Simulation summary

When RhAgCs2Cl6 [No. 164] (under biaxial strain of +2% in the (10-10) plane, other dimensions fixed) is calculated with HSE, the computed bandgap is 2.62 eV.
When ordered MgS0.8Se0.2 [No. 160] is calculated with GGA-PBEsol, the Debye temperature ΘD from the average sound velocity is 319.9 K.
When Ga3PdPt2LaCa2 [No. 38] (at a pressure of 3 GPa) is calculated with MACE-MPA-0 (machine-learned potential), the average volume per atom is 20.2 Å³/atom.
When potassium lanthanum sulfide [No. 166] (absolute temperature 600 K) is calculated with r2SCAN+rVV10, the ω at 50% κph accumulation (100 nm grains) is 71 cm^-1 and the ω at 90% κph accumulation (100 nm grains) is 123 cm^-1.
We ran GGA-PBEsol on Ir7In [Fm-3m] and found that its minimum optical phonon frequency ω_min at the Γ point (imaginary modes negative) is 85.56 cm^-1.
When Ga3PtCa2 [No. 8] is calculated with r²SCAN, the Fermi-level density of states g(EF) in the presence of SOC is 0.31 per eV per atom.
When free holes in CuMgAs [No. 129] is calculated with r2SCAN + spin-orbit coupling (remark: The undoped crystal's own electrons and holes change the coefficient by 10 μV/K or more up to 10¹⁹ per cm³ at 300 K, up to 10²⁰ at 600 K and up to 10²⁰ at 900 K, and the second set's often at heavier doping and lower temperature too. Those values hang on the gap, and on giving electrons and holes the same relaxation time. r2SCAN usually makes a gap too narrow. HSE06 gives these bands a gap of 0.16 eV), the thermopower S with 1e+18 carriers/cm³ at 300 K is 139 μV K⁻¹, the thermopower S with 1e+19 carriers/cm³ at 300 K is 231 μV K⁻¹, the thermopower S with 1e+20 carriers/cm³ at 300 K is 105 μV K⁻¹ and the thermopower S with 1e+21 carriers/cm³ at 300 K is 23 μV K⁻¹.
We ran r²SCAN on Ba4Ti11O26 [P1] and found that its ν of the strongest IR band is 516 cm^-1, its infrared intensity IIR of the strongest IR-active phonon is 4438 km/mol, its sum of infrared (IR) band intensities is 66627 km/mol and its highest polar LO phonon frequency is 920 cm^-1.
We ran r2SCAN with HSE06 band edges on Mg on Ga's site in MgGa2SiN4 [I-42m] (in the growth that favours it most) (remark: further charges may be stable) and found that its formation energy in the 0 charge state with the Fermi level at the valence band maximum is 1.99 eV and its formation energy in the -1 charge state with the Fermi level at the valence band maximum is 2.77 eV.
When O on N's site in YWN3 [C2/c] (site 8f at 0.13 0.24 0.15, in the growth that favours it most) is calculated with r2SCAN with HSE06 band edges (remark: further charges may be stable), the defect formation energy with EF halfway between the VBM and CBM is 0.25 eV.
When Fe2LuB2 [No. 139] is calculated with GGA-PBEsol, the electrical resistivity along the a axis at 300 K is 34 μΩ cm and the resistivity parallel to c at 300 K is 24 μΩ cm.
When HgCrNpO6 [C2/c] is calculated with r²SCAN, the shortest Cr–O bond length is 1.84 Å, the shortest Np–O bond length is 1.98 Å and the shortest Hg–O bond length is 2.07 Å.
When V2MnAg2SrO8 [No. 15] is calculated with r2SCAN+U, the energy above the hull (EAH) is 23 meV per atom and the crystal density is 5.18 g/cm3.
We ran r²SCAN on delafossite AlAuO2 [No. 166] and found that its energy above the hull (EAH) is 15 meV per atom, its cohesive energy of the solid is 5.26 eV/atom, its crystal density is 9.55 g/cm3 and its formation energy per atom including spin-orbit coupling is -2.081 eV/atom.
When CdK2GeBr6 [No. 146] is calculated with r2SCAN+rVV10 shifted to the HSE06 gap, the computed optical absorption onset relative to Eg is 0.64 eV, the threshold energy for direct absorption of 10 per micrometer is 3.14 eV, the 589 nm absorption coefficient due to k-conserving transitions is 0.00 per μm and the ideal solar cell efficiency for a 0.5 μm thick absorber with direct absorption only is 2.6 %.
When Na3Tl3PbCl8 [R-3m] is calculated with r2SCAN+rVV10, the energy above the hull (EAH) is 50 meV per atom, the cohesive energy of the solid is 3.20 eV/atom, the crystal density is 4.57 g/cm3 and the formation energy per atom including spin-orbit coupling is -1.535 eV/atom.
We ran r²SCAN on Rb4Y3PuO8 [R-3m] and found that its absolute value of the spin moment μS at the Pu site (SOC included) is 4.19 μB and its net spin moment μS from a spin-orbit calculation is 4.85 μB per formula unit.
We ran r²SCAN on SrCaGe2O6 [C2/c] and found that its average volume of strontium atoms by Bader partitioning is 16.2 Å3, its average volume of calcium atoms by Bader partitioning is 12.5 Å3, its average volume of germanium atoms by Bader partitioning is 8.3 Å3 and its average volume of oxygen atoms by Bader partitioning is 16.3 Å3.
When ordered Ge0.5Si0.5S2 [No. 82] (wavelength: 248, thickness: 2000, diameter: 50, bias: 3, gap: HSE06, bands: semilocal) is calculated with a photodiode's simulation (drift-diffusion, with HSE06's gap and AMSET on r2SCAN's bands), the photodiode 3 dB bandwidth is 1.43 GHz, the QE (λ = 248 nm) is 100 %, the bandwidth-efficiency product is 1.43 GHz and the saturation current density J_sat is 66.4 A/cm².
We ran HSE on the (110) surface of AlAgTeS [No. 24] (top layer AgAlTe2, then S, from the bulk band edges) and found that its VBM depth below vacuum is 5.98 eV.
We ran r2SCAN + spin-orbit coupling on CB electrons in NaIO2F2 [No. 63] and found that its thermopower S with 1e+18 carriers/cm³ at 900 K is -795 μV K⁻¹, its thermopower S with 1e+19 carriers/cm³ at 900 K is -596 μV K⁻¹, its thermopower S with 1e+20 carriers/cm³ at 900 K is -398 μV K⁻¹ and its thermopower S with 1e+21 carriers/cm³ at 900 K is -200 μV K⁻¹.
When the (110) surface of iron ditelluride [No. 205] is calculated with r²SCAN, the work function φ is 4.99 eV.
We ran GGA-PBEsol on CuAg5 [No. 123] and found that its minimum optical phonon frequency ω_min at the Γ point (imaginary modes negative) is 65.81 cm^-1, its basal-plane ρe-ph at 300 K is 2.071 μΩ cm, its phonon contribution to the c-axis resistivity at 300 K is 2.083 μΩ cm, its electron-phonon coupling constant λ is 0.140 and its electron mean free path at 300 K is 42.55 nm.
When Nb2Ac5O12 [No. 12] is calculated with HSE, the computed direct band gap is 1.89 eV.